{"compound": "AuSe2Br6", "space_group": "P-1", "system": "at 4 GPa", "method": "r2SCAN+D3(BJ)", "ΔV/V0 [%]": -15.78}
{"compound": "Cs2Ba2AsSb", "space_group": "P4mm", "system": "at 0.5 GPa", "method": "r2SCAN", "ΔV/V0 [%]": -3.372}